DFT results

tetragonal In2Al5Sb7 [No. 119], Sn substituting for Al (site 3 of 3), 1 of 10 replaced | DFT (PBEsol) | energy of substitution 0.93 eV
Pd2PtAl6 [P4/mmm] | r2SCAN meta-GGA | atomic volume 17.2 Å^3/atom
hcp Ru | DFT-LDA | softest optical mode frequency at q = 0 (negative if unstable) 203.5 cm⁻¹
monoclinic CeTh5S6 [No. 12] | HSE06 hybrid DFT | theoretical energy band gap 0.00 eV